First-principles data

| formula | symmetry | theory | result |
|---|---|---|---|
| La6O12Ta | R-3, No. 148 | r2SCAN | average self-force constant of La 146 N/m; average self-force constant of Ta 306 N/m; average self-force constant of O 122 N/m |
| AsO3Sc | R3m, No. 160 | r2SCAN | average self-force constant of Sc 262 N/m; average self-force constant of As 378 N/m; average self-force constant of O 213 N/m |
| LiMgAl3H12 (lithium magnesium alanate) | P2_1/c, No. 14 | r2SCAN | average self-force constant of Li 35 N/m; average self-force constant of Mg 114 N/m; average self-force constant of Al 275 N/m; average self-force constant of H 87 N/m |
| Ag2In2Se3Te | C2, No. 5 | r2SCAN+rVV10 | average self-force constant of Ag 49 N/m; average self-force constant of In 130 N/m; average self-force constant of Te 116 N/m; average self-force constant of Se 117 N/m |
| CrGe3Pr | P6_3/mmc, No. 194 | r2SCAN | average self-force constant of Pr 91 N/m; average self-force constant of Cr 125 N/m; average self-force constant of Ge 121 N/m |
| NiSiY | Pnma, No. 62 | r2SCAN | average self-force constant of Y 133 N/m; average self-force constant of Ni 84 N/m; average self-force constant of Si 130 N/m |
| 3R-cuprous ferrite | - | r2SCAN+U | average self-force constant of Cu 170 N/m; average self-force constant of Fe 225 N/m; average self-force constant of O 217 N/m |
| hexagonal gadolinium indate | - | r2SCAN | average self-force constant of Gd 209 N/m; average self-force constant of In 287 N/m; average self-force constant of O 169 N/m |
| BaNa3Sb3Sr2 | Amm2, No. 38 | r2SCAN+rVV10 | average self-force constant of Na 35 N/m; average self-force constant of Ba 57 N/m; average self-force constant of Sr 51 N/m; average self-force constant of Sb 64 N/m |
| BaSiN2 | Cmce | r2SCAN | average self-force constant of Ba 99 N/m; average self-force constant of Si 545 N/m; average self-force constant of N 304 N/m |
| Ba3MgUS6 | R-3c | r2SCAN+rVV10 | average self-force constant of Ba 73 N/m; average self-force constant of Mg 88 N/m; average self-force constant of U 185 N/m; average self-force constant of S 91 N/m |
| LuBiO3 | Pnma | r2SCAN | average self-force constant of Lu 213 N/m; average self-force constant of Bi 210 N/m; average self-force constant of O 138 N/m |
| RuIrF6 | R-3 | r2SCAN | average self-force constant of Ru 506 N/m; average self-force constant of Ir 603 N/m; average self-force constant of F 168 N/m |
| H3O8VY3 | P2_1/m, No. 11 | r2SCAN+U | average self-force constant of Y 235 N/m; average self-force constant of V 576 N/m; average self-force constant of O 267 N/m; average self-force constant of H 277 N/m |
| Cu2ZnSiSe4 (copper zinc silicon selenide) | I-4, No. 82 | r2SCAN | average self-force constant of Cu 63 N/m; average self-force constant of Zn 99 N/m; average self-force constant of Si 218 N/m; average self-force constant of Se 151 N/m |
| Ca10F2O24P3V3 | P-6, No. 174 | r2SCAN | average self-force constant of Ca 119 N/m; average self-force constant of V 862 N/m; average self-force constant of P 1018 N/m; average self-force constant of O 286 N/m; average self-force constant of F 63 N/m |
| AlAsO6Zn2 | C2/c, No. 15 | r2SCAN | average self-force constant of Zn 189 N/m; average self-force constant of Al 320 N/m; average self-force constant of As 580 N/m; average self-force constant of O 274 N/m |
| Ba3MnNb2O9 (barium manganese niobate) | P-3m1, No. 164 | r2SCAN+U | average self-force constant of Ba 100 N/m; average self-force constant of Mn 132 N/m; average self-force constant of Nb 458 N/m; average self-force constant of O 166 N/m |
| CdTe2Zn | I-42d, No. 122 | r2SCAN+rVV10 | average self-force constant of Cd 79 N/m; average self-force constant of Zn 84 N/m; average self-force constant of Te 116 N/m |
| CuTa2O6 | P-1 | r2SCAN | average self-force constant of Cu 187 N/m; average self-force constant of Ta 607 N/m; average self-force constant of O 257 N/m |
| double perovskite Gd2IrMgO6 | - | r2SCAN | average self-force constant of Gd 183 N/m; average self-force constant of Mg 183 N/m; average self-force constant of Ir 612 N/m; average self-force constant of O 186 N/m |
| CuGaO4Rh | P4_122, No. 91 | r2SCAN | average self-force constant of Cu 98 N/m; average self-force constant of Ga 253 N/m; average self-force constant of Rh 531 N/m; average self-force constant of O 224 N/m |
| Ga2NiSc | Cmcm, No. 63 | r2SCAN | average self-force constant of Sc 106 N/m; average self-force constant of Ni 133 N/m; average self-force constant of Ga 126 N/m |
| AlNbO4 (aluminium niobate) | P2/c, No. 13 | r2SCAN | average self-force constant of Al 269 N/m; average self-force constant of Nb 506 N/m; average self-force constant of O 254 N/m |